Computed values

crystal  space group  method  band edge's slope at 300 K (valence edge at a fixed lattice) [meV/K]  band edge's zero point shift (valence edge at a fixed lattice) [meV]  band edge's shift at 300 K (valence edge at a fixed lattice) [meV]
wurtzite AlN  P63mc  r2SCAN meta-GGA  0.19  206  234